Calculated properties

Formula; Space group; System; Functional; Result
BaAgSF; P4/nmm, No. 129; neutral Ag vacancy, Ag-rich; r2SCAN; formation energy before relaxation 1.11 eV
YPdGa; Pnma, No. 62; neutral Pd vacancy, Pd-rich; r2SCAN; "formation energy before relaxation 2.57 eV; change in net magnetic moment 0.0 μB"